Simulation summary

Bi$_2$GeSe$_4$ (space group R3m)
functional: r²SCAN+rVV10
phonon free energy at 50 K: 19 meV atom⁻¹
phonon free energy at 100 K: 11 meV atom⁻¹
phonon free energy at 200 K: -17 meV atom⁻¹
phonon free energy at 298 K: -58 meV atom⁻¹
phonon free energy at 600 K: -226 meV atom⁻¹
phonon free energy at 1000 K: -510 meV atom⁻¹

LiGdP$_2$S$_6$ (space group P-1)
functional: HSE06
calculated smallest valence-to-conduction band separation at the same k-point: 3.26 eV